First-principles data

compound & space group & functional & result \\
\hline
H4CrO2Br2 & C2/m & PBEsol & unit-cell volume (Z = 2) 281.8 Å³; volume per atom 15.65 Å³ \\
InGeSb & P6$_{3}$mc, hexagonal & r2SCAN+rVV10 & unit-cell volume 154.9 Å³; number of atoms in the cell 6 \\
Hf$_{3}$N$_{4}$ & I$\bar{4}$3d, cubic & PBE & unit-cell volume (Z = 4) 438.3 Å³ \\
LaZn$_{2}$Al & Cmcm, orthorhombic & r2SCAN & unit-cell volume 330.1 Å³; number of atoms in the cell 16 \\
ordered GaP$_{0.5}$Sb$_{0.5}$ & R3m, rhombohedral & r2SCAN & unit-cell volume (hexagonal axes, 12 atoms) 293.0 Å³; volume per atom 24.42 Å³ \\
KAlTe$_{2}$ & C2/c, monoclinic & HSE06+D3 & unit-cell volume 2113 Å³; number of formula units Z 16 \\
BaPdAu$_{2}$In$_{4}$ & R$\bar{3}$m, rhombohedral & r2SCAN & unit-cell volume (hexagonal axes, 24 atoms) 609.6 Å³ \\
CaMgAg$_{2}$Au$_{3}$ & C2, monoclinic & r2SCAN+D3(BJ)-ATM+SOC & unit-cell volume (14 atoms) 267.6 Å³ \\
HfZrRuZn & I4/mmm, tetragonal & r2SCAN+SOC & unit-cell volume (Z = 4) 281.2 Å³ \\
Ga$_{2}$SiSe & Pmm2, orthorhombic & r2SCAN-L & unit-cell volume (Z = 1) 93.25 Å³ \\
SrZn$_{5}$ & P6/mmm, hexagonal & AM05 & unit-cell volume 104.5 Å³; number of atoms in the cell 6 \\
K$_{4}$Au$_{6}$S$_{5}$ & P31m, trigonal & PW91 & unit-cell volume (15 atoms) 444.4 Å³ \\
γ′-Pt$_{3}$Al & - & PBEsol & unit-cell volume 58.26 Å³; number of atoms in the cell 4 \\
Ag$_{4}$CoF$_{7}$ & P$\bar{1}$, triclinic & r2SCAN+U & unit-cell volume 166.0 Å³; number of atoms in the cell 12; volume per atom 13.83 Å³ \\
SrMgF$_{4}$ & Pmn2$_{1}$, orthorhombic & LDA & unit-cell volume (Z = 2) 141.7 Å³; volume per atom 11.80 Å³ \\
ScZrN2 & P4/mmm & r2SCAN & unit-cell volume 140.5 Å³; number of formula units Z 3 \\
ScTa & Pmmn, orthorhombic & PBEsol & unit-cell volume 78.76 Å³; number of atoms in the cell 4; volume per atom 19.69 Å³ \\
B2 RuAl & Pm$\bar{3}$m, cubic & LDA & unit-cell volume (2 atoms) 25.82 Å³ \\
Ta$_{4}$CoNi$_{3}$Si$_{4}$ & Pmm2, orthorhombic & PBEsol & unit-cell volume 178.0 Å³; number of formula units Z 1; volume per atom 14.83 Å³ \\
Hg$_{2}$ZnTe$_{3}$ & Cc, monoclinic & Stillinger-Weber (force field) & unit-cell volume (Z = 4) 763.8 Å³; volume per atom 31.82 Å³ \\
CuIn2S4 & I-4 & MACE-MPA-0 (machine-learned potential) & unit-cell volume (14 atoms) 335.0 Å³; volume per atom 23.93 Å³ \\
ZnSiSb2 & R3m & PBE & unit-cell volume (hexagonal axes, Z = 3) 343.2 Å³; volume per atom 28.60 Å³ \\
Rb5BrI4 & I4/mmm & PBEsol & unit-cell volume 938.8 Å³; number of atoms in the cell 20; volume per atom 46.94 Å³ \\
ordered PtSn$_{0.5}$Si$_{0.5}$S & P2$_{1}$, monoclinic & PET-MAD-S 1.6 (machine-learned potential) & unit-cell volume 215.8 Å³; number of atoms in the cell 12; volume per atom 17.98 Å³ \\
InAl$_{2}$Sb$_{3}$ & Imm2, orthorhombic & r2SCAN+rVV10 & unit-cell volume (36 atoms) 1112 Å³; volume per atom 30.89 Å³ \\
VWMo$_{2}$Si$_{8}$ & Pmmm, orthorhombic & r2SCAN+SOC & unit-cell volume 158.1 Å³; number of atoms in the cell 12 \\
Mo$_{2}$C & Pnma, orthorhombic & r2SCAN & unit-cell volume 149.3 Å³; number of formula units Z 4 \\
Y$_{5}$Zn$_{2}$ & C2/c, monoclinic & r2SCAN & unit-cell volume 785.4 Å³; number of formula units Z 4; volume per atom 28.05 Å³ \\
NiAs-type ScTe & P6$_{3}$/mmc, hexagonal & SevenNet-0 (machine-learned potential) & unit-cell volume 102.4 Å³; number of formula units Z 2 \\
CuAlCl$_{4}$ & P$\bar{4}$2c, tetragonal & PET-OMat-S (machine-learned potential) & unit-cell volume (12 atoms) 315.5 Å³; volume per atom 26.29 Å³ \\
YTaO$_{4}$ & P2$_{1}$, monoclinic & MACE-MPA-0+D3(BJ) (machine-learned potential) & unit-cell volume 144.6 Å³; number of formula units Z 2; volume per atom 12.05 Å³ \\
W$_{2}$SiN & P4/mmm, tetragonal & PET-OMat-S (machine-learned potential) & unit-cell volume 52.79 Å³; number of atoms in the cell 4 \\